DFT-PBEsol predicts that ZrTa5C5 in No. 12 has a total magnetization per formula unit of 0.00 Bohr magnetons.

DFT-r2SCAN gives GaTi8N4 in I4/m a magnetic moment of 0.00 μB per formula unit.

LDA+U gives NdCuPb in No. 194 (remark: not the ground state) a total magnetic moment per formula unit of 3.10 μB.

r²SCAN+rVV10 gives LiBeN in No. 62 a total magnetization per formula unit of 0.00 Bohr magnetons.